cesium strontium protactinium oxide CsSr2PaO5 (Immm) by r2SCAN meta-GGA → me* along b 7.6 m0, effective mass of electrons along the crystallographic a axis 14 m0, electron effective mass me* along the c direction 25 m0
C2H6AlCl3Se (Pbcm) by r²SCAN+rVV10 → EFG tensor eigenvalue Vzz for Al 1.60 ×10²¹ V/m², EFG asymmetry (Al) 0.40, Al quadrupolar coupling constant CQ (absolute value) 5.68 MHz, frequency of the uppermost Al NQR line 1.66 MHz, EFG tensor eigenvalue Vzz for C 3.61 ×10²¹ V/m², EFG asymmetry (C) 0.06